{"formula": "Ba2NBr", "sg": "R-3m", "xc": "r2SCAN+rVV10", "barium phonon band centre [cm^-1]": 89, "nitrogen phonon band centre [cm^-1]": 233, "bromine phonon band centre [cm^-1]": 88}
{"formula": "Ga(TeO3)(OH)", "sg": "P21/m", "xc": "vdW-DF-cx", "atomic volume [Å³ per atom]": 11.5}
{"formula": "Ba3NbAs3O", "sg": "Pnma", "xc": "DFT (r2SCAN)", "ρ [g/cm³]": 4.77, "formation energy ΔEcp relative to the most competing phases [meV/atom]": -80}
{"formula": "LaAg2Si2", "sg": "I4/mmm", "xc": "DFT (r2SCAN)", "calculated energy band gap [eV]": 0.00}
{"formula": "BaCa4O5", "sg": "C2/m", "xc": "DFT-LDA", "conduction-band effective mass [m₀]": 0.53}
{"formula": "Y2Fe2Ir3B4", "sg": "Fmmm", "xc": "DFT (r2SCAN)", "Fermi-level DOS projected onto Y 4d orbitals (per eV per Y atom)": 0.56, "Fermi-level DOS projected onto Fe 3d orbitals (per eV per Fe atom)": 0.42, "Fermi-level DOS projected onto Ir 5d orbitals (per eV per Ir atom)": 0.28, "Fermi-level DOS projected onto B 2p orbitals (per eV per B atom)": 0.16}
{"formula": "zirconium thallium carbide MAX phase", "xc": "DFT (r2SCAN)", "average imaginary part of the interband relative permittivity (800–2500 nm)": 24}
{"formula": "SrY2GeN4", "sg": "Cmcm", "xc": "DFT (r2SCAN)", "Vzz(Ge) [×10²¹ V/m²]": -12.1, "ηQ(Ge)": 0.28, "Ge quadrupolar coupling constant CQ (absolute value) [MHz]": 57.2, "highest pure quadrupole resonance frequency of germanium [MHz]": 9.47}
{"formula": "Na4CuAuP2", "sg": "C2/m", "xc": "hybrid DFT (HSE06)", "calculated energy band gap [eV]": 1.06}
{"formula": "Cr-jarosite KCr3(SO4)2(OH)6", "xc": "r2SCAN+U", "shear elastic modulus [GPa]": 43.5, "E [GPa]": 104, "Poisson's coefficient ν": 0.20, "ρ [g/cm³]": 3.12, "bulk modulus under hydrostatic loading [GPa]": 51.0, "universal anisotropy factor AU": 0.81}
{"formula": "LaMgSnBi", "sg": "Pmmm", "xc": "r2SCAN+rVV10", "elastic constant C44 [GPa]": 26.3, "elastic constant C55 [GPa]": 32.7, "elastic constant C66 [GPa]": 29.6}
{"formula": "Mg2AgInSe4", "sg": "I-42m", "xc": "hybrid DFT (HSE06)", "atomic volume [Å³ per atom]": 27.3}